* CsAgPtF$_6$ (P312): PBEsol frequency of the lowest Γ-point optical mode (negative values denote imaginary frequencies) 31.46 cm⁻¹, ε$_∞$ (isotropic average) 2.486, polarization-averaged long-wavelength refractive index 1.577, birefringence (n$_e$ − n$_o$) -0.152
* RbCdLaF6 (P312): PBEsol frequency of the lowest Γ-point optical mode (negative values denote imaginary frequencies) 34.35 cm⁻¹, ε$_∞$ (isotropic average) 2.109, polarization-averaged long-wavelength refractive index 1.452, birefringence (n$_e$ − n$_o$) -0.084